{"formula": "AuCu2Se4V", "sg": "P-3m1", "xc": "r2SCAN meta-GGA", "cell volume V [Å³]": 169.7, "number of atoms in the cell": 8}
{"formula": "InPu2Si", "sg": "P4/mmm", "xc": "PET-OMat-S (machine-learned potential)", "remark": "not the ground state", "unit cell volume (Z = 1) [Å³]": 91.56}
{"formula": "molybdite (molybdic oxide)", "xc": "PBE0", "remark": "it relaxed far from the starting structure", "unit cell volume (16 atoms) [Å³]": 233.9, "volume per atom [Å³]": 14.62}
{"formula": "Ga2Al2PSb3", "sg": "Cm", "xc": "DFT-LDA", "cell volume [Å³]": 412.9, "number of formula units Z": 2, "volume per atom [Å³]": 25.81}
{"formula": "AlHgSe", "sg": "P-6m2", "xc": "DFT (PBEsol)", "unit-cell volume [Å³]": 159.0, "number of formula units Z": 2}
{"formula": "Co15Ge2Si3", "sg": "Immm", "xc": "r2SCAN meta-GGA", "unit cell volume [Å³]": 435.6, "number of atoms in the cell": 40}
{"formula": "4H-germanium", "xc": "DFT (PBEsol)", "unit cell volume [Å³]": 183.9, "number of atoms in the cell": 8}
{"formula": "Br8In3MnTl3", "sg": "R-3m", "xc": "r²SCAN+U+rVV10", "cell volume V (hexagonal axes, 45 atoms) [Å³]": 1652}
{"formula": "Cu6PbSb", "sg": "P4/mmm", "xc": "MACE-MPA-0 (machine-learned potential)", "cell volume V (Z = 1) [Å³]": 120.8}
{"formula": "Cl3KSr", "sg": "R-3", "xc": "r²SCAN+rVV10", "volume of the unit cell (hexagonal axes, Z = 6) [Å³]": 988.2}
{"formula": "Mo2N4RuTi", "sg": "P-3m1", "xc": "PET-MAD-S 1.6 (machine-learned potential)", "unit cell volume (Z = 1) [Å³]": 78.55, "volume per atom [Å³]": 9.818}
{"formula": "Co2Fe3Mn3Pd2", "sg": "P4mm", "xc": "DFT (PBEsol)", "conventional cell volume (Z = 1) [Å³]": 120.8, "volume per atom [Å³]": 12.08}
{"formula": "Ir4LiMgSn4", "sg": "Pmm2", "xc": "PET-MAD-S 1.6 (machine-learned potential)", "conventional cell volume [Å³]": 184.9, "number of atoms in the cell": 10}
{"formula": "YCd4", "sg": "Pmma", "xc": "DFT (PBEsol)", "cell volume V [Å³]": 223.0, "number of formula units Z": 2, "volume per atom [Å³]": 22.30}
{"formula": "AuSr4Zn", "sg": "P4/mmm", "xc": "HISS", "conventional cell volume [Å³]": 244.9, "number of formula units Z": 1}
{"formula": "NaV(SO4)2", "sg": "R-3", "xc": "r²SCAN+U", "unit cell volume (hexagonal axes) [Å³]": 428.8, "number of atoms in the cell": 36, "volume per atom [Å³]": 11.91}
{"formula": "CaMg2Sb2", "sg": "P-3m1", "xc": "DFT (PBE)", "conventional cell volume (5 atoms) [Å³]": 144.4}
{"formula": "TaCu", "sg": "R-3m", "xc": "vdW-DF2", "cell volume (hexagonal axes, 6 atoms) [Å³]": 99.25}
{"formula": "YSc2InN4", "sg": "Cm", "xc": "DFT (PBEsol)", "unit-cell volume (Z = 4) [Å³]": 394.8, "volume per atom [Å³]": 12.34}
{"formula": "O6SnSr2Ti", "sg": "P4/mmm", "xc": "TPSS", "cell volume V [Å³]": 129.1, "number of formula units Z": 1}
{"formula": "CoGa2", "sg": "Fddd", "xc": "MACE-MPA-0 (machine-learned potential)", "unit cell volume [Å³]": 674.5, "number of atoms in the cell": 48}
{"formula": "CoFeNiPt", "sg": "Pmmm", "xc": "PET-OMat-S (machine-learned potential)", "cell volume V [Å³]": 49.57, "number of atoms in the cell": 4, "volume per atom [Å³]": 12.39}
{"formula": "ReO3-type tungstic oxide", "xc": "r2SCAN meta-GGA", "cell volume V [Å³]": 55.21, "number of atoms in the cell": 4, "volume per atom [Å³]": 13.80}
{"formula": "KCNSe", "sg": "Pbcm", "xc": "r2SCAN meta-GGA", "unit-cell volume (16 atoms) [Å³]": 361.7}
{"formula": "GaLuO3", "sg": "R3", "xc": "optB88-vdW", "volume of the unit cell (hexagonal axes) [Å³]": 366.1, "number of atoms in the cell": 30, "volume per atom [Å³]": 12.20}
{"formula": "C5Si4Zr", "sg": "R3m", "xc": "DFT (PBE)", "conventional cell volume (hexagonal axes, 30 atoms) [Å³]": 349.2, "volume per atom [Å³]": 11.64}
{"formula": "Sr2Pt2SiGe5", "sg": "Amm2", "xc": "MACE-MPA-0 (machine-learned potential)", "unit-cell volume (20 atoms) [Å³]": 414.5}
{"formula": "NbPtZr2", "sg": "Ama2", "xc": "r2SCAN meta-GGA", "unit cell volume (16 atoms) [Å³]": 305.6, "volume per atom [Å³]": 19.10}
{"formula": "Cd3SeTe5Zn3", "sg": "P3m1", "xc": "r2SCAN meta-GGA", "volume of the conventional unit cell (Z = 1) [Å³]": 370.2}
{"formula": "GeSi", "sg": "P6_3/mmc", "xc": "PET-OMat-S (machine-learned potential)", "remark": "doubtful: it relaxed to a cell whose proportions differ from the given one's by over 8%", "unit cell volume [Å³]": 73.68, "number of formula units Z": 2}
{"formula": "AuBi2Sn", "sg": "Pmmn", "xc": "r2SCAN meta-GGA", "unit cell volume (Z = 2) [Å³]": 233.4}
{"formula": "rock-salt indium(III) nitride", "xc": "DFT-LDA", "cell volume V [Å³]": 98.14, "number of formula units Z": 4, "volume per atom [Å³]": 12.27}